{"formula": "SnCSi₂O₈", "sg": "C2", "xc": "SevenNet-l3i5 (machine-learned potential)", "unit cell volume [Å³]": 308.1, "number of atoms in the cell": 24}
{"formula": "K₇AgV₈Te₈O₄₈", "sg": "P3̄", "xc": "r2SCAN meta-GGA", "cell volume [Å³]": 1051, "number of atoms in the cell": 72, "volume per atom [Å³]": 14.60}
{"formula": "CaInBr₃", "sg": "Cmcm", "xc": "MACE-MPA-0 (machine-learned potential)", "volume of the conventional unit cell (20 atoms) [Å³]": 686.7}
{"formula": "MgZnGe", "sg": "P6₃/mmc", "xc": "r2SCAN meta-GGA", "unit cell volume (Z = 2) [Å³]": 111.8, "volume per atom [Å³]": 18.63}
{"formula": "NbN", "sg": "P63mc", "xc": "r2SCAN meta-GGA", "volume of the conventional unit cell [Å³]": 52.51, "number of formula units Z": 2}
{"formula": "ordered PtSe₀.₅S₀.₅", "sg": "P4̄m2", "xc": "r2SCAN meta-GGA", "unit-cell volume (4 atoms) [Å³]": 80.80}
{"formula": "SICl", "sg": "R3̄", "xc": "PET-MAD-S 1.6 (machine-learned potential)", "unit cell volume (hexagonal axes, 54 atoms) [Å³]": 2011, "volume per atom [Å³]": 37.23}
{"formula": "BaVO3F", "sg": "Pnma", "xc": "r2SCAN meta-GGA", "cell volume (Z = 4) [Å³]": 369.6, "volume per atom [Å³]": 15.40}
{"formula": "CaSrSn2O6", "sg": "P4/mmm", "xc": "AM05", "volume of the unit cell [Å³]": 135.2, "number of formula units Z": 1}
{"formula": "Ba₃Tb₂P₄S₁₆", "sg": "Pbcn", "xc": "r2SCAN meta-GGA", "conventional cell volume (100 atoms) [Å³]": 2542}
{"formula": "Ir7Al3", "sg": "C2/m", "xc": "r2SCAN meta-GGA", "volume of the conventional unit cell (20 atoms) [Å³]": 279.4, "volume per atom [Å³]": 13.97}
{"formula": "Zn₄SSe₃", "sg": "Pmmm", "xc": "HSE06 hybrid DFT", "volume of the conventional unit cell [Å³]": 146.5, "number of formula units Z": 1}
{"formula": "Ga3PAsSb", "sg": "Cm", "xc": "DFT (PBE)", "unit cell volume [Å³]": 295.2, "number of atoms in the cell": 12}
{"formula": "Sr₄VNbO₈", "sg": "Cmmm", "xc": "PBE+U", "volume of the conventional unit cell (28 atoms) [Å³]": 409.1}
{"formula": "Fe2B2O5", "sg": "P-1", "xc": "HSE06 hybrid DFT", "volume of the unit cell (Z = 2) [Å³]": 182.3}
{"formula": "Si₂SnGe", "sg": "P31m", "xc": "r2SCAN meta-GGA", "unit-cell volume [Å³]": 288.9, "number of formula units Z": 3}
{"formula": "Ba₅Bi₆O₁₈", "sg": "R3̄", "xc": "r2SCAN meta-GGA", "cell volume (hexagonal axes, 87 atoms) [Å³]": 1403}
{"formula": "tetraarsenic triselenide (As₄Se₃)", "sg": "R3̄m", "xc": "rev-vdW-DF2", "cell volume (hexagonal axes) [Å³]": 477.7, "number of atoms in the cell": 21, "volume per atom [Å³]": 22.75}
{"formula": "Ag2ZnIn2S5", "sg": "C2", "xc": "HSE06 hybrid DFT", "unit cell volume [Å³]": 475.0, "number of atoms in the cell": 20}
{"formula": "HfMo₂Si₂C₅", "sg": "P3m1", "xc": "OFR2", "unit cell volume [Å³]": 124.3, "number of atoms in the cell": 10}
{"formula": "Ag₇Cu", "sg": "C2/m", "xc": "r2SCAN+rVV10", "cell volume V [Å³]": 260.3, "number of atoms in the cell": 16}
{"formula": "BeLi₂SiTe₄", "sg": "I4̄2m", "xc": "DFT (PBEsol)", "cell volume [Å³]": 426.0, "number of atoms in the cell": 16, "volume per atom [Å³]": 26.63}
{"formula": "Sr₂MgIrO₆", "sg": "I4/m", "xc": "r2SCAN meta-GGA", "unit cell volume [Å³]": 244.4, "number of formula units Z": 2}
{"formula": "AlB₇P₈", "sg": "Imm2", "xc": "PBE+D3(BJ)", "unit cell volume [Å³]": 518.5, "number of atoms in the cell": 32}
{"formula": "LaScGeN₂O₂", "sg": "P3m1", "xc": "DFT (PBEsol)", "conventional cell volume [Å³]": 108.1, "number of atoms in the cell": 7, "volume per atom [Å³]": 15.45}
{"formula": "CaPrCrO₄", "sg": "Cmc2₁", "xc": "r2SCAN+rVV10", "cell volume V [Å³]": 348.6, "number of atoms in the cell": 28}
{"formula": "AgCu₂PSe₄", "sg": "I4̄2m", "xc": "vdW-DF3-opt1", "cell volume V [Å³]": 344.0, "number of formula units Z": 2}
{"formula": "Bi₃Fe₂AlO₉", "sg": "Cmmm", "xc": "DFT (PBEsol)", "volume of the conventional unit cell [Å³]": 328.7, "number of formula units Z": 2, "volume per atom [Å³]": 10.96}
{"formula": "NbWSSe₃", "sg": "P3m1", "xc": "GFN1-xTB (tight binding)", "unit cell volume [Å³]": 107.0, "number of atoms in the cell": 6}
{"formula": "ordered PbHgSe₀.₅Te₁.₅", "sg": "P4̄m2", "xc": "LAK", "cell volume (8 atoms) [Å³]": 335.0, "volume per atom [Å³]": 41.88}
{"formula": "Ti₃Ta₂V₄WO₂₀", "sg": "Cmm2", "xc": "r2SCAN+U", "conventional cell volume (60 atoms) [Å³]": 646.2}
{"formula": "IrB3S3", "sg": "Cmc21", "xc": "DFT (PBEsol)", "unit cell volume (28 atoms) [Å³]": 333.8}